Simulation summary

Ca$_2$Ru$_3$O$_8$ (space group C2/m, #12) / HSE06 hybrid DFT (remark: doubtful: the cell isn't fully relaxed) / cell volume (Z = 2): 317.3 Å³
Sr$_2$GeO$_4$ (space group P2$_1$/c, #14) / r2SCAN meta-GGA / cell volume: 417.2 Å³ / number of atoms in the cell: 28
Sr2AuBi (space group Fm-3m) / r2SCAN meta-GGA / cell volume (16 atoms): 506.5 Å³
ThRu$_3$Si$_2$ (space group P6/mmm, #191) / r2SCAN meta-GGA / cell volume (6 atoms): 98.22 Å³